## Hf₂ZrN₂ in R3m, at 2.5 GPa
r2SCAN meta-GGA results
change in cell volume: -1.125 %

## wurtzite boron monoarsenide, at 4 GPa
r2SCAN meta-GGA results
change in cell volume: -2.626 %

## Sr₃CuAg₂As₃ in R32, at 6 GPa
r2SCAN meta-GGA results
change in cell volume: -8.506 %

## BaMg₂N₂ in P-3m1, at 12 GPa
r2SCAN meta-GGA results
change in cell volume: -9.836 %

## AgCd₂InS₄ in I-42m, at 3 GPa
HSE06 hybrid DFT results
change in cell volume: -4.565 %

## SnTiSe₄ in P-42c, at 4.5 GPa
r2SCAN meta-GGA results
change in cell volume: -14.06 %

## Hg₄Zn₂S₃Te₃ in P3m1, at 6 GPa
r2SCAN meta-GGA results
change in cell volume: -9.007 %

## Ba₂CuZn in R3m, at 1.5 GPa
r2SCAN meta-GGA results
change in cell volume: -8.450 %

## AgCu₇ in P-6m2, at 3 GPa
r2SCAN meta-GGA results
change in cell volume: -2.251 %

## V₂MoNi in P4/mmm, at 3 GPa
r2SCAN meta-GGA results
change in cell volume: -1.297 %

## Ba₂SeH₂ in P-3m1, at 4 GPa
r2SCAN meta-GGA results
change in cell volume: -9.624 %

## tellurium in R-3, at 0.5 GPa
HSE06 hybrid DFT results
change in cell volume: -6.679 %

## Al₅SiS₄ in I4/m, at 12 GPa
DFT (PBEsol) results
change in cell volume: -10.75 %

## GeSiCSn in P3m1, at 10 GPa
r2SCAN meta-GGA results
change in cell volume: -7.931 %